formula, space group, case, functional, peak τ-scaled power factor σS²/τ at room temperature [×10¹⁰ W/(m K² s)], peak τ-scaled power factor σS²/τ at 600 K [×10¹⁰ W/(m K² s)], peak τ-scaled power factor σS²/τ at 900 K [×10¹⁰ W/(m K² s)]
Na3Rh(NO2)6, R-3m, holes, HSE06+SOC, 23, 29, 30
AgZn2InS4 (silver zinc indium sulfide), "I-42m, No. 121", electrons in the conduction band, HSE06+SOC, 1.7, 4.8, 8.5